Calculated properties

Sc2RuOs in Fm-3m was studied in r²SCAN, where its hyperbolic window width ΔE equals 0.00 eV, its CIELAB chroma C*ab equals 9, its CIELAB lightness equals 69, its a* equals -9, its b* value equals -1 and its lowest plasma energy Ep over electric-field directions equals 7.58 eV.
Within r²SCAN, TiMn2Ge2 in No. 139 is found to have a crystal density of 6.72 g/cm3, an atomization energy per atom of 4.00 eV/atom and a density of states at the Fermi level of 0.49 per eV per atom.
Within PBE, LaY in No. 194 is found to have a mean atomic volume of 34 Å³/atom.
K2Ir4BP3 in No. 99 was studied in PBEsol, where its magnetic moment per atom equals 0.0 μB/atom.
hcp Cd in P63/mmc (+1.6% uniaxial strain along [0001]) was studied in r²SCAN, where its lowest zone-center optical phonon frequency (negative if imaginary) equals 33.31 cm-1, its 300 K lattice-scattering resistivity in the basal plane equals 16.02 micro-ohm cm, its ρph(300 K) along c equals 28.24 micro-ohm cm, its EPC constant λ equals 1.143 and its electronic mean free path at T = 300 K equals 7.057 nm. Experimentally, unstrained Cd (hcp, P63/mmc) has a resistivity of 6.54 μΩ cm (in the basal plane, 298 K) and an electron–phonon coupling constant of 0.38. Experimentally, unstrained Cd (hexagonal, P63/mmc) has a resistivity of 7.79 μΩ cm (single crystal, along c, 273 K).
copper(III) oxide (Cu2O3) in No. 43 was studied in r2SCAN+rVV10, where its formation energy per atom equals -0.6 eV/atom.
A sheet of orthorhombic germanium selenide (4L) was studied in rev-vdW-DF2 (remark: doubtful), where its cleavage energy Ecl equals 0.5 J/m^2.
BaZnS2 in No. 62 was studied in r2SCAN+rVV10, where its calculated band gap Eg equals 2.2 eV.
Within PET-OMAD-S (machine-learned potential), TiWRuAl in No. 216 is found to have a formation energy per atom of -0.1 eV/atom.
CdTe (dopant: Na, doping density: 10^20.7/cm³, growth: 600 °C at anion share 1) was studied in VASP (PBEsol), where its log10 of the hole concentration in cm⁻³ equals 19.12.
Within an optimally tuned hybrid (PBE-based, with a spin-orbit correction), RbLiBeF4 in No. 173 is found to have an excess of the minimum direct energy gap over Eg as predicted by the optimally tuned hybrid of 0.04 eV.
Within r²SCAN, cobalt diphosphide (CoP2) in No. 14 is found to have a crystal density of 5.17 g/cm3, an E_hull (compound itself excluded from the hull) of -10 meV/atom and an atomization energy per atom of 4.35 eV/atom. Measurements on it find a density of 5.08 g/cm³ (monoclinic, 300 K).